Computed values

## LaLiNBr (#160)
DFT-PBEsol results
lowest q = 0 optical phonon frequency ν_opt (minus sign if imaginary): 59.82 1/cm
relative permittivity εr (electronic contribution, averaged over directions): 5.598
average κL at 300 K: 3.548 W/(m K)
κ_lat ⊥ c at 300 K: 4.471 W/(m K)
lattice thermal conductivity κL along c at 300 K: 1.701 W/(m K)
directionally averaged lattice thermal conductivity at 300 K without isotope scattering: 3.564 W/(m K)

## NbTi2CN2 (#107)
r2SCAN+D3(BJ)-ATM results
E_form: -1.48 eV atom⁻¹